CdGa2SnAs4 (I-42m), Cd migration by the vacancy mechanism, charge: 2, path: the easiest
functional: r2SCAN+rVV10 on a learned potential's paths
migration barrier: 2.74 eV

hexagonal GaRuHf (P-62m)
functional: r²SCAN
colour CIELAB (L*): 72
colour CIELAB (a*): 0.00
colour CIELAB (b*): -7
colour CIELAB (C*): 7

stillwellite-type barium borophosphate
functional: BSE on r2SCAN
linear dichroism of the O K edge: 1.26 Mb
depth of the O K edge's first peak under the conduction band by the Bethe-Salpeter equation: 0.7 eV

cubic GaN(110)/cubic BP(110) heterostructure
functional: r2SCAN+rVV10 with dielectric-dependent hybrid r2SCAN band edges
remark: this method missed its lab check
conduction offset (film less substrate): -0.78 eV

orthorhombic AuNdO3 (Pbcm)
functional: r²SCAN
formation energy: -2.04 eV per atom

monoclinic Al2TaTiC4 (C2/m)
functional: r²SCAN
lattice constant a: 10.03 Å
lattice constant b: 3.094 Å
lattice constant c: 5.352 Å
density: 6.721 g/cm³
mean distance to the nearest neighbour: 2.151 Å
β of the conventional cell: 100.2 °

hexagonal CuNi6Ta (P-6m2)
functional: HISS
calculated band gap: 0.00 eV

SrPd2Zn (C2/m)
functional: r2SCAN+SOC
density of states within about 0.4 eV of the Fermi level: 0.327 states/eV per atom

monoclinic C10H28ClN5O11S (C2)
functional: r2SCAN+rVV10
volume: 8.4 Å³ per atom

Li4NAt (Pbcm)
functional: r²SCAN
field gradient Vzz (N): 1.35 ×10²¹ V/m²
field gradient's asymmetry (N): 0.95
quadrupole coupling size (N): 0.668 MHz
highest NQR line (N): 0.660 MHz
field gradient Vzz (At): -22.2 ×10²¹ V/m²
field gradient's asymmetry (At): 0.35

LaAg2Au2In (Imm2)
functional: PBEsol
formation energy: -0.42 eV per atom

rhombohedral YEr3Na4Se8 (R-3m)
functional: r2SCAN+rVV10
electron density of states mass: 1.2 m_e
effective density of conduction states at 300 K: 3.2e+19 per cm³
distance to the next conduction band: 0.00 eV
hole mass: 0.73 m_e
hole density of states mass: 1.4 m_e
effective density of valence states at 300 K: 4.4e+19 per cm³

defect chalcopyrite cadmium gallium telluride
functional: HSE06 + spin-orbit coupling
undoped Seebeck coefficient (900 K): -307 μV/K

Ni12CuB5 (Immm)
functional: r²SCAN
volume: 9.1 Å³ per atom

Rb3Re2OBr10 (I4/mmm)
functional: r2SCAN+rVV10 shifted to the HSE06 gap
refractive index at long wavelengths: 2.19
electronic permittivity: 4.79
refractive index at 589 nm: 2.53
birefringence at long wavelengths: 0.307
birefringence at 589 nm: 0.748
onset of direct absorption at 1 per μm: 1.13 eV

cubic PbNiScLi (F-43m)
functional: r2SCAN shifted to the HSE06 gap
refractive index at long wavelengths: 4.69
electronic permittivity: 22.0
refractive index at 589 nm: 5.17
onset of direct absorption at 1 per μm: 1.06 eV
calculated onset above band gap: 0.56 eV
onset of direct absorption at 10 per μm: 1.08 eV